Simulation summary

Th2Ge2NbN7 (space group P-42_1m), (111) surface; r2SCAN (remark: may be polar); surface energy γ: 1.50 J m-2
Sc2Se2S (space group C2/m), T = 300 K; r2SCAN; size of cubic forces relative to harmonic forces in per cent for classical thermal motion: 17; percentage of the inverse lifetime of heat-carrying phonons due to four-phonon collisions: 5; percentage contribution of tunneling to thermal conductivity: 5
SrY2Al2Ge2Te3 (space group R3m), (0001) surface; r²SCAN+rVV10; surface energy γ: 0.15 J m-2
Ni12Sn3Sb (space group P4/mmm); r2SCAN; heat of formation: -0.13 eV/atom
NaTl2AsF6 (space group Fm-3m); r2SCAN; volume per atom: 16.1 Å³/atom
glassy Si22.2Al12.7Zr3.3Ca2.9O30.6N28.3; r²SCAN+rVV10 (remark: a learned potential made the glass); ρ: 3.129 g/cm3; elastic modulus (E): 152.308 GPa; average cation coordination number: 4.402; mean bond length ⟨d⟩: 1.875 angstrom; per-atom formation energy: -2.170 eV/atom
H-phase Ti2AlN; HSE06; wavenumber of the lowest-lying optical phonon at the Brillouin zone centre (negative if imaginary): 110.4 cm-1
Fr2RbCmF6 (space group Fm-3m); r2SCAN; size of the spin moment μ_S per curium atom with spin-orbit interaction included: 6.17 μ_B; total m_s (with SOC): 6.83 μB per formula unit